Computed values

orthorhombic ThAs2 (space group Pnma, no. 62) / r²SCAN+rVV10 / unit cell volume: 288.0 Å³ / number of atoms in the cell: 12 / volume per atom: 24.00 Å³
monoclinic Hf2ZrSiO8 (space group Pm, no. 6) / PBEsol / conventional cell volume: 135.8 Å³ / number of atoms in the cell: 12
CaPd2P2 (space group P4/mmm) / HSE06 / volume of the conventional unit cell (Z = 1): 84.05 Å³
cubic Sc3CdN (space group Pm-3m, no. 221) / TM / cell volume (5 atoms): 88.39 Å³ / volume per atom: 17.68 Å³
rock-salt MgS (space group Fm-3m) / r2SCAN / unit cell volume (8 atoms): 141.0 Å³ / volume per atom: 17.62 Å³
Cu2HgPbS4 (space group I-42m) / PET-MAD-S 1.6 (machine-learned potential) / unit-cell volume: 355.1 Å³ / number of atoms in the cell: 16
V3Ge (space group P4/mmm) / PBEsol / unit cell volume: 52.17 Å³ / number of atoms in the cell: 4
orthorhombic In2Ag9Au (space group Cmmm, no. 65) / optB88-vdW / unit-cell volume: 442.4 Å³ / number of formula units Z: 2